orthorhombic Ba5(BO3)3F (Pnma, orthorhombic) by r2SCAN -> cell volume V (72 atoms) 1182 Å³
rhombohedral Pt2AgB (R3m, rhombohedral) by r2SCAN -> cell volume V (hexagonal axes) 172.5 Å³, number of formula units Z 3, volume per atom 14.37 Å³
hexagonal Zr2Fe3Ge (P63/mmc, hexagonal) by LDA -> cell volume V (12 atoms) 165.2 Å³
orthorhombic TiTa (Pmm2, orthorhombic) by BLYP -> cell volume V (6 atoms) 109.6 Å³
TaN (P-62m) by r2SCAN -> cell volume V (Z = 3) 68.48 Å³
CdBe3Te4 (R3m) by AM05 -> cell volume V (hexagonal axes, 24 atoms) 601.1 Å³
tetragonal GaAlP2 (P-4m2, tetragonal) by PET-OMAD-S (machine-learned potential) -> cell volume V 81.18 Å³, number of formula units Z 1, volume per atom 20.29 Å³
rhombohedral In7P2As2Sb3 (R3m, rhombohedral) by PET-OMat-S (machine-learned potential) -> cell volume V (hexagonal axes, 42 atoms) 1327 Å³
trigonal CsNa5Bi2 (P3m1, trigonal) by r²SCAN+rVV10 -> cell volume V (8 atoms) 291.6 Å³
hexagonal CoZn8 (P-62m, hexagonal) by r2SCAN -> cell volume V (Z = 1) 122.9 Å³, volume per atom 13.66 Å³
Cs2NaNbOH5 (I4mm) by PBEsol -> cell volume V (Z = 2) 351.8 Å³, volume per atom 17.59 Å³
orthorhombic Ni5Pd2 (Ibam, orthorhombic) by r2SCAN -> cell volume V (Z = 4) 340.8 Å³
CuPt-type InAlP2 by PBEsol -> cell volume V (hexagonal axes) 273.7 Å³, number of formula units Z 3
RhIr2Al8 (Immm) by r2SCAN -> cell volume V (22 atoms) 327.6 Å³
orthorhombic CaSnSSe (Pmm2, orthorhombic) by PET-MAD-S 1.6 (machine-learned potential) -> cell volume V (Z = 1) 103.3 Å³
monoclinic Sn3Si3Ge2 (Cm, monoclinic) by LDA -> cell volume V 397.1 Å³, number of formula units Z 2, volume per atom 24.82 Å³